Calculated properties

r2SCAN+U run on triclinic Na₄Fe₃AlO₈ (space group P1) finished: gain of a spin spiral over the lowest collinear order = 0.0 meV per magnetic atom, share of a twist's cost that competing couplings take away = 0.00 %, angle from collinear of the spiral's nearest spins that turn = 0.00 °, twist of the spin spiral = 0 ° per nm
r2SCAN+U run on rhombohedral Zn₇Fe₂O₁₀ (space group R3m) finished: gain of a spin spiral over the lowest collinear order = 8.6 meV per magnetic atom, twist of the spin spiral = 372 ° per nm, period of the spin spiral = 10 Å, angle from collinear of the spiral's nearest spins that turn = 60 °